Simulation summary

Task: estimate the r²SCAN result for 121Sb Mössbauer spectroscopy of Ti6IrSb in #200.
Answer: isomer shift at Sb nuclei (InSb standard) 2.60 mm/s, quadrupolar coupling constant at the Sb nucleus -0.08 mm/s, V_zz(Sb) 0.177 ×10²¹ V/m² and asymmetry parameter η of the Sb EFG tensor 0.82

Q: What does r²SCAN give for the 121Sb Mössbauer spectrum of Cr2PaSbO8 in I-4m2?
A: The isomer shift at Sb nuclei (InSb standard) is -11.10 mm/s, the quadrupolar coupling constant at the Sb nucleus is -2.00 mm/s, the V_zz(Sb) is 4.56 ×10²¹ V/m² and the asymmetry parameter η of the Sb EFG tensor is 0.00.